DFT results

We ran MACE-MPA-0 (machine-learned potential) on monoclinic Sr5N2Se2 (C2/m) and found that its cell volume V is 489.9 Å³ and its number of formula units Z is 2.
When triclinic Ag5PdAl (P1) is calculated with EAM (force field), the cell volume V (Z = 1) is 115.7 Å³.